compound  space group  system  theory  remark  result
α-PbAlO(BO3)  -  (100)-oriented surface, terminated by O (out of 3 O), with B, 2 O (out of 3 O) and O beneath, from the bulk band edges  r2SCAN meta-GGA  -  surface ionization energy 7.2 eV
Y4Rh3In  #123  -  r2SCAN meta-GGA  -  resistivity times mean free path along worst axis 12.5 ×10⁻¹⁶ Ω m²
N substituting for As or P at the In0.5Ga0.5As/InP(001) interface  -  0.72×10¹⁴ atoms/cm²  r2SCAN meta-GGA  -  segregation energy (from the interior of InP) -0.01 eV; segregation energy (from the interior of In0.5Ga0.5As) -0.09 eV; shift of the band offsets (In0.5Ga0.5As less InP) -0.01 eV
Y2CrAgC  P4/mmm  -  r2SCAN meta-GGA  -  site moments (Y) -0.03 μB; site moments (Cr) 2.31 μB; site moments (Ag) -0.04 μB; site moments (C) -0.23 μB
SrLaInO4  #29  substitutional lithium impurity at the strontium site  r2SCAN with HSE06 band edges  -  transition level above valence band (0/-1) 0.93 eV; transition level below conduction band (0/-1) 3.38 eV
zinc-blende SiGe  F-43m  P on Si's site next to a vacancy of Si, an ordered alloy  HSE06 hybrid DFT  P_Si–v_Si(-2) can rearrange into a lower defect; P_Si–v_Si(-3) can rearrange into a lower defect; P_Si–v_Si can rearrange into a lower defect  transition level above valence band (-2/-3) 1.02 eV; transition level below conduction band (-2/-3) 0.08 eV
(001) lead diselenide surface  #140  -  r2SCAN+rVV10  -  surface energy 0.5 J/m2
(100) SrRh2 surface  #227  terminated by a half layer of Sr, with 2 Rh beneath  r2SCAN meta-GGA  -  work function 2.9 eV
GeW2O6  #139  -  r2SCAN meta-GGA  -  formation energy -1.8 eV/atom
strontium pyroniobate  #63  positive charge carriers (holes)  HSE06 with spin–orbit coupling  -  highest power factor over relaxation time (300 K) 13 ×10¹⁰ W/(m K² s); highest power factor over relaxation time (600 K) 26 ×10¹⁰ W/(m K² s); highest power factor over relaxation time (900 K) 35 ×10¹⁰ W/(m K² s)
FeCoPt  #194  -  r2SCAN with spin–orbit coupling  -  magnetic anisotropy constant -10.9 MJ/m³; magnetic anisotropy energy -1.3 meV per magnetic atom; spin magnetisation 1.56 T
double perovskite Sr2InTaO6  -  indium vacancy  HSE06 hybrid DFT  -  transition level below conduction band (+3/+1) 4.55 eV
amorphous Si-Al-O-N (cation ratio Si:Al = 85:15, N/(N+O) = 0.52)  -  -  r2SCAN+rVV10  a learned potential made the glass  harmonic heat capacity (100 K) 0.198 J/(g K); harmonic heat capacity (150 K) 0.354 J/(g K); harmonic heat capacity (200 K) 0.494 J/(g K); harmonic heat capacity (250 K) 0.614 J/(g K); harmonic heat capacity (300 K) 0.716 J/(g K); harmonic heat capacity (400 K) 0.868 J/(g K)
bridgmanite (magnesium metasilicate)  -  magnesium vacancy  r2SCAN with HSE06 band edges  further charges may be stable  unpaired electrons (charge +3) 1; unpaired electrons (charge +2) 0.00; unpaired electrons (charge -1) 1; unpaired electrons (charge -2) 0.00
amorphous Ge–Si–Te–Se (50 at.% Ge, 14 at.% Si, 15 at.% Te and 21 at.% Se)  -  -  r2SCAN+rVV10  a learned potential made the glass; this method failed its lab check; its conductivities tend to be low  Allen-Feldman thermal conductivity (600 K) 0.209 W/(m K)
hafnon (hafnium silicate)  -  -  vdW-DF-cx  -  lowest optical phonon at the zone centre (negative if imaginary) 114.5 cm⁻¹